First-principles data

When La₃Co₂Ga₂ [Immm, no. 71] is calculated with r²SCAN, the V_zz(Co) is -4.67 ×10²¹ V/m², the EFG asymmetry parameter η at the Co site is 0.69, the Co NQCC (absolute value) is 47.5 MHz, the frequency of the uppermost Co NQR line is 9.65 MHz, the V_zz(Ga) is -4.44 ×10²¹ V/m² and the EFG asymmetry parameter η at the Ga site is 0.38.
We ran r2SCAN with HSE06 band edges on a v_{P} center in CoP₂ [P2₁/c, no. 14] (at (0.34, 0.63, 0.13) on a 4e lattice site) and found that its E_ZPL (hole capture, initial charge 0) is 0.50 eV, its relaxation energy E_rel (hole capture, initial charge 0) is 0.06 eV, its emission maximum assuming radiative hole capture by a center of charge 0 is 0.44 eV and its 300 K emission peak width (FWHM) for capture of a VBM hole by the 0 charge state is 0.13 eV.
When Ca₆NpO₈ [Fm3̄m, no. 225] is calculated with r2SCAN+U, the formation energy relative to the convex hull is 77 meV per atom and the theoretical density is 4.43 g/cm³.
We ran PBEsol on AgCuAl₂S₄ [I4̄2m, no. 121] and found that its average electron effective mass is 0.21 m_e.
We ran r²SCAN on YMg₂Pt₂ [Cmc2₁, no. 36] and found that its yttrium 4d occupation number per atom is 2.0, its centroid of the occupied Y 4d PDOS (E_F = 0) is -2.70 eV, its platinum 5d occupation number per atom is 9.3 and its centroid of the occupied Pt 5d PDOS (E_F = 0) is -3.37 eV.
When Cs₂CoPd₂Se₄ [Fmmm, no. 69] is calculated with r2SCAN+rVV10, the calculated band-gap energy is 0.8 eV.
When Y₂PdGeSi [C2/m, no. 12] is calculated with r²SCAN, the single-crystal elastic constant C46 is 5.0 GPa.
We ran HSE06 on an As_{Al} center in non-crystalline AlN (remark: this method missed its lab check in oxides; a learned potential made the glass; only 3 of 6 sites gave a value) and found that its standard deviation over sites of the vertical charge transition level above the VBM, charge 0 to +1 is 0.50 eV.
When AlNb₄ [I4/m, no. 87] (at the lattice parameters of AlW₄) is calculated with PET-MAD-S 1.6 (machine-learned potential), the lowest zone-center optical phonon frequency (negative if imaginary) is 170.9 cm⁻¹.
When KAuH₃ [I4/mmm, no. 139] is calculated with r2SCAN+rVV10, the dn_avg/dP is 191.00 10⁻³ per GPa, the maximum stress-optic coefficient is 369.7 per TPa, the maximum acousto-optic figure of merit M_2 for longitudinal waves is 5147.03 10⁻¹⁵ s³/kg and the maximum Brillouin figure of merit n⁷p²/(ρv) is 41413.9 10⁻⁹ m² s/kg.
When perovskite GdCoO₃ is calculated with HSE06, the calculated band-gap energy is 3.0 eV.
When Pb₂Zr₁₁N₁₀ [P3̄m1, no. 164] is calculated with r²SCAN, the E_hull (compound itself excluded from the hull) is 30 meV per atom and the density of states at the Fermi energy is 0.28 per eV per atom.
We ran r2SCAN+rVV10 on Rb₂Mg₃GeAs₄ [C222, no. 21] and found that its formation energy relative to the convex hull is 10 meV per atom, its cohesive energy is 3.01 eV atom⁻¹ and its theoretical density is 3.81 g/cm³.
When Fe₃Ir₂Pd [P4/mmm, no. 123] is calculated with r²SCAN, the iron 3d occupation number per atom is 6.5, the centroid of the occupied Fe 3d PDOS (E_F = 0) is -3.72 eV, the iridium 5d occupation number per atom is 8.1, the centroid of the occupied Ir 5d PDOS (E_F = 0) is -3.47 eV, the palladium 4d occupation number per atom is 9.4 and the centroid of the occupied Pd 4d PDOS (E_F = 0) is -3.40 eV.
We ran vdW-DF-cx on CaGa₂TiO₆ [R3, no. 146] (remark: doubtful: it includes the strain energy of another functional's geometry) and found that its formation energy per atom is -2.6 eV atom⁻¹.
We ran r2SCAN+rVV10 with HSE06 band edges on a cubic LaMg₃ (100) contact on tetragonal SrS₂ (001) (remark: this method failed a lab check: a barrier's change between two metals on one substrate) and found that its electron barrier height is 0.50 eV and its hole barrier height is 1.88 eV.
When Ca₂HfH₈ [Imm2, no. 44] is calculated with r²SCAN, the m_h* (∥ c) is 0.56 m_e, the effective hole mass parallel to a is 0.90 m_e and the b-axis hole mass m_h,b is 7.7 m_e.
We ran HISS on the (10-10) surface of Mn5Ir [P-62m] (11.3 Å film) and found that its calculated band-gap energy is 0.0 eV.
When C₉H₆EuN₃O₇ [P1̄, no. 2] is calculated with r2SCAN+rVV10, the mean atomic volume is 10 Å³ per atom.
When BaCuAlSi2S7 [P31] is calculated with r²SCAN, the mean atomic volume is 22 Å³ per atom.
When SrRh₆As₄ [P6̄m2, no. 187] is calculated with r²SCAN, the rhodium 4d occupation number per atom is 8.3, the centroid of the occupied Rh 4d PDOS (E_F = 0) is -2.89 eV, the arsenic 4s occupation number per atom is 1.6, the centroid of the occupied As 4s PDOS (E_F = 0) is -12.36 eV, the arsenic 4p occupation number per atom is 3.5 and the centroid of the occupied As 4p PDOS (E_F = 0) is -4.92 eV.
When GaAlNP [R3m, no. 160] (P = 6 GPa) is calculated with PBEsol (remark: without LO-TO splitting), the top zone-centre optical mode is 698 cm⁻¹.
When the (1 0 0) surface of CuMnVO₄ [Cmcm, no. 63] (half a layer of O termination above CuMnVO₂, 2 O and CuMnVO₂, from the bulk band edges) is calculated with HSE06, the E_vac − E_CBM is 3.7 eV.
When SrAg₂SiSe₄ [I4̄2m, no. 121] is calculated with r²SCAN, the mean atomic volume is 25 Å³ per atom.
When Pd6Bi2P [Fm-3m] is calculated with r²SCAN, the V_zz(Bi) is 0.00 ×10²¹ V/m² and the V_zz(P) is 0.00 ×10²¹ V/m².
We ran r2SCAN+rVV10 on TlInF2 [P4mm] and found that its V_zz(F) is -3.75 ×10²¹ V/m² and its EFG asymmetry parameter η at the F site is 0.97.
We ran r²SCAN on CoNi2Ga3 [P4/mmm] (at 2 GPa) and found that its average DOS within approximately ±0.2 eV of the Fermi level is 0.475 states/eV per atom.
We ran r2SCAN+rVV10 on Ra₃CeInS₆ [R3̄c, no. 167] and found that its mean atomic volume is 29 Å³ per atom.
We ran r²SCAN on La3Pd2Zn2Si4 [Immm] and found that its lanthanum 5d occupation number per atom is 2.1, its centroid of the occupied La 5d PDOS (E_F = 0) is -2.61 eV, its lanthanum 4f occupation number per atom is 0.2, its centroid of the occupied La 4f PDOS (E_F = 0) is -1.74 eV, its palladium 4d occupation number per atom is 9.2 and its centroid of the occupied Pd 4d PDOS (E_F = 0) is -3.55 eV.
We ran r2SCAN with spin–orbit coupling on Ba₂Ca₂BiSbO [I4mm, no. 107] (remark: The undoped crystal's own electrons and holes change the coefficient by 10 μV/K or more up to 10¹⁹ per cm³ at 600 K and up to 10¹⁹ at 900 K, and the second set's often at heavier doping and lower temperature too. Those values hang on the gap, and on giving electrons and holes the same relaxation time. r2SCAN usually makes a gap too narrow. HSE06 gives these bands a gap of 0.39 eV) and found that its undoped electrical conductivity over relaxation time at 300 K is 0.010 ×10¹⁸ per Ω m s, its undoped electrical conductivity over relaxation time at 600 K is 0.28 ×10¹⁸ per Ω m s and its undoped electrical conductivity over relaxation time at 900 K is 1.0 ×10¹⁸ per Ω m s.
When the cubic CdS (100)/tetragonal ZnIn₂Se₄ (100) interface is calculated with r2SCAN+rVV10 with HSE06 band edges, the VBM of CdS relative to ZnIn₂Se₄ is -0.512 eV and the CBM of CdS relative to ZnIn₂Se₄ is -0.218 eV.
We ran PET-OMat-S (machine-learned potential) on Ni₂CoCuIn₈ [P422, no. 89] and found that its formation energy per atom is 0.0 eV atom⁻¹.